Simulation summary

r²SCAN predicts that 2H-GaP has a unit cell volume of 82.24 Å³ and a number of atoms in the cell of 4.
r²SCAN gives YScAs2 (P4/mmm) a unit-cell volume of 91.00 Å³ and a number of atoms in the cell of 4.
r²SCAN predicts that B6PBi3Sb2 (P3m1) has a unit cell volume of 219.2 Å³, a number of atoms in the cell of 12 and a volume per atom of 18.27 Å³.
r²SCAN predicts that SnTe3O8 (Ia-3) has a cell volume of 1426 Å³ and a number of atoms in the cell of 96.
r²SCAN predicts that LiBa2Ca3 (P63/mmc) has a unit cell volume (12 atoms) of 588.0 Å³.
r2SCAN+D3(BJ)-ATM gives delafossite ScCuO2 (R-3m) a volume of the unit cell (hexagonal axes) of 151.3 Å³ and a number of formula units Z of 3.
r2SCAN+U gives Sr2YCoO5 (Pnma) a unit cell volume (Z = 4) of 550.8 Å³.
PBE gives WCrP2 (P3m1) a conventional cell volume (8 atoms) of 108.2 Å³.
r2SCAN+rVV10 predicts that PdCrSe3 (P21/m) has a unit cell volume of 198.0 Å³ and a number of atoms in the cell of 10.
PBEsol predicts that Cs2InCrCl6 (Fm-3m) (remark: not the ground state) has a unit cell volume of 1157 Å³, a number of atoms in the cell of 40 and a volume per atom of 28.93 Å³.
r²SCAN predicts that PrPdSb2 (P4/nmm) has a unit cell volume of 202.6 Å³, a number of atoms in the cell of 8 and a volume per atom of 25.33 Å³.
r2SCAN+D4 gives As3PO2S4 (P-1) a volume of the conventional unit cell of 461.4 Å³ and a number of formula units Z of 2.
rev-vdW-DF2 gives Ta2MoS2Se4 (P3m1) a unit cell volume of 191.0 Å³ and a number of atoms in the cell of 9.
PBEsol predicts that GaAl2Sb3 (P3m1) has a unit cell volume of 174.5 Å³ and a number of atoms in the cell of 6.
PET-MAD-S 1.6 (machine-learned potential) gives In3AlP4 (Pmmm) a cell volume of 163.0 Å³ and a number of formula units Z of 1.
r²SCAN gives CoMn4N5 (I4/m) a unit cell volume of 177.4 Å³ and a number of formula units Z of 2.